Computed values

rock-salt LaP in Fm-3m; PBE; volume of the conventional unit cell 221.7 Å³; number of atoms in the cell 8
La2Ni3Rh in R-3m; PBE; volume of the conventional unit cell (hexagonal axes) 310.1 Å³; number of formula units Z 3